formula  method  binding energy E_bind of the lowest momentum-direct exciton [eV]  excitation energy of the lowest-lying bright excitonic state [eV]  BSE refractive index at 589 nm  experimental value
bcc Ar  HSE06+BSE  2.477  7.708  1.395  Ar (solid, Fm-3m): exciton binding energy = 2.36 eV (depends on the exciton model applied), refractive index = 1.291 (at 589 nm, 20 K)